Simulation summary

monoclinic AgHgAsS3 (Cc, monoclinic); PBEsol; unit-cell volume (24 atoms) 514.4 Å³
trigonal PtSSe (P3m1, trigonal); PBE+D3(BJ); unit-cell volume 220.7 Å³; number of formula units Z 4
hexagonal ordered YNiGe0.5Si0.5 (P-6m2, hexagonal); PBEsol+U; unit cell volume (6 atoms) 104.7 Å³
Mo5Al2C3 (R-3m); r2SCAN; cell volume V (hexagonal axes) 382.8 Å³; number of atoms in the cell 30
cubic MnCo2In (Fm-3m, cubic); HSEsol (remark: doubtful); cell volume (16 atoms) 234.8 Å³
monoclinic N2S3Cl2 (chlorothiodithiazyl chloride) (P21, monoclinic); r2SCAN+rVV10; conventional cell volume (14 atoms) 293.4 Å³
TiAl4 (I4/m); HSE06; cell volume V 160.1 Å³; number of formula units Z 2
SnGeO2 (P4mm); r2SCAN; conventional cell volume (4 atoms) 63.76 Å³